Computed values

Crystal; Symmetry; Method; Result
MoO₂(TeO₃); P2₁/c; r2SCAN+rVV10; "⟨q_Bader⟩(Mo) 2.80 e; ⟨q_Bader⟩(Te) 2.54 e; ⟨q_Bader⟩(O) -1.07 e"
SnGe₃O₈; P2/m; HSE12; "calculated largest energy gap near the Fermi level 4.064 eV; calculated energy gap between occupied and unoccupied states 4.064 eV"